First-principles data

When Sc2GeSiO7 (Cm) is calculated with rigid-ion Morse (force field), the cell volume is 266.9 Å³ and the number of formula units Z is 2.
When 211 MAX phase vanadium aluminum carbide is calculated with PET-OMAD-S (machine-learned potential), the unit cell volume is 93.36 Å³ and the number of formula units Z is 2.
We ran PBE on ZrNiAuIn (P4mm) and found that its unit cell volume is 74.34 Å³ and its number of atoms in the cell is 4.
When ordered Ba0.75Ca0.25F2 (Pm-3m) is calculated with PET-MAD-S 1.6+D3(BJ) (machine-learned potential), the unit cell volume (12 atoms) is 215.0 Å³ and the volume per atom is 17.92 Å³.
When Au5Sn (R32) is calculated with PET-OMAD-S (machine-learned potential), the cell volume (hexagonal axes) is 320.5 Å³ and the number of formula units Z is 3.
We ran r2SCAN on AgCuCdSiS4 (Pc) and found that its unit-cell volume (Z = 2) is 329.1 Å³.
When Rb2InCuCl6 (Fm-3m) is calculated with PBEsol, the unit cell volume (40 atoms) is 1001 Å³.
We ran PBE on TiWO4 (Cmmm) and found that its unit cell volume (Z = 2) is 132.5 Å³ and its volume per atom is 11.04 Å³.
When GaBNSb (P-6m2) is calculated with PBE+D3(BJ), the unit cell volume is 68.79 Å³, the number of formula units Z is 1 and the volume per atom is 17.20 Å³.
When carbon dioxide (Fm-3m) is calculated with r2SCAN, the conventional cell volume is 88.71 Å³, the number of formula units Z is 4 and the volume per atom is 7.393 Å³.
When Cu2VTe3S (Cm) is calculated with SCAN+rVV10, the unit cell volume (14 atoms) is 353.9 Å³.
We ran r2SCAN on monoclinic zinc tungstate and found that its unit-cell volume (12 atoms) is 131.5 Å³.